Computed values

Crystal; Space group; Case; Method; Remark; Result; experiment
Ti3Nb2Co; P4/mmm; -; DFT (PBEsol); -; "density of states within about 0.4 eV of the Fermi level 1.250 states/eV per atom; highest zone-centre vibration of the computed cell 282.4 cm⁻¹"; -
Al3B5Sb5As3; P3m1; -; mBEEF; -; energy of formation 0.19 eV per atom; -
cubic Mn3Ir; Pm-3m; -; DFT-LDA; -; "density of states within about 0.2 eV of the Fermi level 1.401 states/eV per atom; mean Fermi velocity 3.334 10⁵ m/s; largest spin moment on one atom 0.000 μB"; ordered moment 2.6 μB (L12 (AuCu3 type), for Mn)
rhombohedral Ba6O; R-3; -; r2SCAN+rVV10; -; energy of formation -0.77 eV per atom; -
rhombohedral B6As; R-3m; conduction-band electrons; HSE06 with spin–orbit coupling; -; "highest power factor over relaxation time (300 K) 11 ×10¹⁰ W/(m K² s); highest power factor over relaxation time (600 K) 32 ×10¹⁰ W/(m K² s); highest power factor over relaxation time (900 K) 62 ×10¹⁰ W/(m K² s)"; -
cubic Fe2ZrGe; Fm-3m; -; r2SCAN meta-GGA; -; states at the Fermi level 0.69 per eV per atom; -
tetragonal NiPd4; I4/mmm; -; r2SCAN meta-GGA; -; "unscreened plasma energy of free electrons 6.20 eV; least unscreened plasma energy over polarisations 5.52 eV; lowest plasmon 7.80 eV; plasmonic quality −ε1/ε2 at 633 nm 0.88; sunlight absorbed by an opaque piece 25 %; daylight through a 10 nm film 23 %"; -
hexagonal Ti2Si; P-62m; -; r2SCAN meta-GGA; -; net moment 0.00 μB per atom; -
monoclinic Hf2PdNiSi4; Pm; -; HISS; -; density of states within about 0.4 eV of the Fermi level 0.350 states/eV per atom; -
orthorhombic Nb4VN5; Amm2; -; MACE-MPA-0 (machine-learned potential); -; volume 10.6 Å³ per atom; -
tetragonal Ca5Rh2Au; I4/mcm; -; r2SCAN meta-GGA; -; "states at the Fermi level per eV per atom of its element (Ca 3d) 0.34; states at the Fermi level per eV per atom of its element (Rh 4d) 0.42; states at the Fermi level per eV per atom of its element (Au 5d) 0.029"; -
Gd3Ni6Si2; Im-3m; -; r2SCAN meta-GGA; -; "elastic constant (C11) 193 GPa; elastic constant (C12) 87.2 GPa; elastic constant (C44) 80.7 GPa"; -
tetragonal SrAu2O4; I4_1/a; (121) surface, top layer a half-occupied layer of Au, then O; r2SCAN meta-GGA; -; outer atoms move out from slab middle (Au) -0.71 Å; -
monoclinic KCr2Te4; P2/m; -; r2SCAN+rVV10; -; "nearest neighbours (Cr–Te) 2.71 Å; nearest neighbours (K–Te) 3.49 Å"; -
MgSn7O8; Amm2; -; SevenNet-0+D3(BJ) (machine-learned potential); -; energy of formation -1.50 eV per atom; -
Hg2ZnS3; Cmc21; -; SevenNet-l3i5 (machine-learned potential); without LO-TO splitting; top optical phonon 282 cm⁻¹; -
Na2Ca(CO3)2; R-3; -; HSE06 hybrid DFT; -; computed band gap 6.63 eV; -
RaAtBr; Pnma; -; r2SCAN+rVV10; -; "field gradient Vzz (Ra) 5.83 ×10²¹ V/m²; field gradient's asymmetry (Ra) 0.92; field gradient Vzz (At) -14.6 ×10²¹ V/m²; field gradient's asymmetry (At) 0.10; field gradient Vzz (Br) 2.84 ×10²¹ V/m²; field gradient's asymmetry (Br) 0.10"; -
triclinic CoNi3Ge2; P-1; -; r2SCAN meta-GGA; -; "states at the Fermi level per eV per atom of its element (Co 3d) 0.70; states at the Fermi level per eV per atom of its element (Ni 3d) 0.35; states at the Fermi level per eV per atom of its element (Ge 4s) 0.041; states at the Fermi level per eV per atom of its element (Ge 4p) 0.15"; -
delafossite AgFeO2; R-3m; -; r2SCAN+U; -; "bulk over shear modulus 3.65; longitudinal sound speed 5.58 km/s; transverse sound speed 2.50 km/s; mean sound speed 2.82 km/s; Debye temperature 362 K; minimum lattice thermal conductivity 1.1 W/(m K)"; -
rhombohedral LaPt4Zn2Al; R-3m; -; PET-MAD-S 1.6 (machine-learned potential); without LO-TO splitting; top optical phonon 360 cm⁻¹; -
SrDyF5; C2/c; -; r2SCAN shifted to the HSE06 gap; 4f levels left out; "onset of direct absorption at 1 per μm 9.63 eV; computed onset above band gap 0.15 eV; onset of direct absorption at 10 per μm 10.46 eV; direct absorption at 589 nm 0.00 per μm; efficiency of an ideal solar cell 0.5 μm thick by direct absorption 0.0 %"; -
monoclinic Sr2CrO5; C2/m; -; r2SCAN with spin–orbit coupling; -; "valence spin splitting 0.00 meV; valence spin splitting coefficient α 0.00 eV Å; conduction spin splitting 0.00 meV; conduction spin splitting coefficient α 0.00 eV Å"; -
CdSb-type ZnSb; -; absolute temperature 300 K; r2SCAN meta-GGA; -; "lattice thermal conductivity (a) 2.2 W/(m K); lattice thermal conductivity (b) 2.8 W/(m K); lattice thermal conductivity (c) 2.7 W/(m K)"; thermal conductivity 0.03 W/(cm K) (298 K, electrical conductivity 556 S/cm), thermal conductivity 1.6 W/(m K) (thermoelectric material)
trigonal Y2ZrN3; P-3m1; -; r2SCAN meta-GGA; -; "shear modulus 147 GPa; Young's modulus 354 GPa"; -
film of tetragonal VNi3 (101) on trigonal Pr2O3 (0001); -; -; r2SCAN+rVV10; -; "shortest distance across 1.87 Å; interface dipole 1.10 eV"; -
rhombohedral ordered Mg0.25Zn0.75O; R-3m; at 4 gigapascals; PET-OMat-S (machine-learned potential); -; volume 9.8 Å³ per atom; -
tetragonal Hf2Ti3CN4; I4mm; -3% biaxial strain parallel to (110); CHGNet 0.3.0 (machine-learned potential); -; "energy relative to the unstrained cell 22.86 meV/atom; mean in-plane stress, positive in tension -12.61 GPa"; -
rhombohedral Sr6YAl(BO3)6; R-3; -; r2SCAN meta-GGA; -; "rms displacement along one axis at 0 K (Sr) 0.040 Å; rms displacement along one axis at 0 K (Y) 0.036 Å; rms displacement along one axis at 0 K (Al) 0.044 Å; rms displacement along one axis at 0 K (B) 0.052 Å; rms displacement along one axis at 0 K (O) 0.058 Å"; -
GaAl2Te3; C2/m; -; r2SCAN+rVV10; -; "energy above hull 2 meV/atom; cohesive energy 3.44 eV/atom; density 4.50 g/cm³; formation energy with spin-orbit coupling -0.431 eV/atom"; -
monoclinic Ba2CaNpS6; P2_1/c; -; HSE06 hybrid DFT; -; computed least direct gap 1.67 eV; -
monoclinic FeGa2GeO6; C2/c; -; r2SCAN+U; -; "gap slope with pressure 16.9 meV/GPa; computed gap slope with log volume -3.10 eV; computed least direct gap slope with log volume -3.15 eV; log moment slope with log volume 0.01; hydrostatic bulk modulus 184 GPa"; -